Calculated properties

compound & symmetry & system & method & band gap by G0W0 from HSE06 with spin-orbit coupling [eV] & splitting of the conduction edge between the spins by G0W0 from HSE06 with spin-orbit coupling [eV] & margin from the conduction edge up to the lowest empty d level by G0W0 from HSE06 with spin-orbit coupling [eV] \\
\hline
Cu$_{3}$Mn$_{2}$SbO$_{6}$ & C2/m & start: HSE06 & spin-polarised G0W0@HSE06 (with r²SCAN+U's spin-orbit coupling added) & 2.73 & 0.00 & 2.87 \\